We ran PET-OMAD-S (machine-learned potential) on SrZn2N2 (space group P-3m1) and found that its conventional cell volume (5 atoms) is 65.81 Å³ and its volume per atom is 13.16 Å³.
We ran MEAM (force field) on NiCu (space group P4/mmm) and found that its unit cell volume (6 atoms) is 68.06 Å³ and its volume per atom is 11.34 Å³.
When Al7P4As3 (space group R3m) is calculated with DFT-PBEsol, the cell volume V (hexagonal axes, 42 atoms) is 900.8 Å³.
When Ni2Pt (space group Cmcm) is calculated with WC, the cell volume V (12 atoms) is 145.6 Å³ and the volume per atom is 12.14 Å³.